Simulation summary

La2TiN3H in Immm was studied in DFT-r2SCAN, where its electron band mass equals 0.32 m_e. Within DFT-r2SCAN, BaCu4SeS2 in P4/mmm is found to have an electron band mass of 0.36 m_e. α-quartz GeO2 in P3121 was studied in DFT-r2SCAN, where its electron band mass equals 0.42 m_e. Within WC, CdAlSbSe in R3m is found to have an electron band mass of 0.07 m_e. Within DFT-r2SCAN, Ba2SrY4O9 in R3 is found to have an electron band mass of 0.49 m_e. Within r2SCAN+rVV10, C17H16O3S in P-1 is found to have an electron band mass of 6.90 m_e. Within r2SCAN+rVV10, C12H20N2OSi in P21 is found to have an electron band mass of 19.00 m_e. Within DFT-PBEsol, CaPbN2 in I-42d is found to have an electron band mass of 0.21 m_e. La3WO6(BO3) in P63 was studied in DFT-r2SCAN, where its electron band mass equals 5.10 m_e. KNaAg2Se2 in P-3m1 was studied in r2SCAN+rVV10, where its electron band mass equals 0.10 m_e. InAl5P2As4 in P3m1 (at 0.5 GPa) was studied in DFT-PBEsol, where its electron band mass equals 0.34 m_e. Within DFT-r2SCAN, Ba2YAmO6 in Fm-3m is found to have an electron band mass of 38.00 m_e. Within r2SCAN+U, Ag3FeF8 in P1 is found to have an electron band mass of 2.10 m_e. Within DFT-PBEsol, Na2In2SiGe3O12 in P1 is found to have an electron band mass of 0.34 m_e. C9H4OF4 in P1 was studied in r2SCAN+rVV10, where its electron band mass equals 3.70 m_e. Within DFT-HSE06, Ag3AsS4 in Pmn21 is found to have an electron band mass of 0.21 m_e. SO2 in Aea2 (at 3 GPa) was studied in r2SCAN+D3(BJ), where its electron band mass equals 1.78 m_e. Within r2SCAN+rVV10, K3PmSm2Se6 in C2/m is found to have an electron band mass of 0.52 m_e. A nanosheet of Hf3TiS4Se4 in Cm (2-layer-thick film) was studied in r2SCAN+rVV10, where its electron band mass equals 0.52 m_e. AcCuIrO5 in P-1 was studied in DFT-r2SCAN, where its electron band mass equals 4.20 m_e. Within r2SCAN+rVV10, NaCdCl3 in R-3 is found to have an electron band mass of 0.43 m_e. Cs2KScAs2 in Ibam was studied in r2SCAN+rVV10, where its electron band mass equals 0.53 m_e. C24H36N2O4S2 in P-1 was studied in r2SCAN+rVV10, where its electron band mass equals 3.70 m_e. Within r2SCAN+U, Ag2NiGaF7 in Imma is found to have an electron band mass of 0.52 m_e. Within r2SCAN+rVV10, C20H8F6O6 in P-1 is found to have an electron band mass of 9.30 m_e. Cs2VOF5 in I4mm was studied in DFT-PBEsol (remark: doubtful), where its electron band mass equals 8.28 m_e. Within r2SCAN+rVV10, RbPuVS4 in P21/m is found to have an electron band mass of 5.10 m_e. Within r2SCAN+rVV10, Tl3ErSc2Se6 in C2/m is found to have an electron band mass of 1.10 m_e. Al4B3P3As4 in R3m (-0.75% uniaxial strain along [0001]) was studied in SCAN (remark: doubtful), where its electron band mass equals 0.21 m_e. Ta9O21(PO4) in I-4 was studied in DFT-r2SCAN, where its electron band mass equals 1.40 m_e. Within TASK, Sr2AuO2F in R-3m (remark: doubtful) is found to have an electron band mass of 0.76 m_e. Ac4O4Br3Cl in I4mm was studied in DFT (LDA), where its electron band mass equals 0.51 m_e.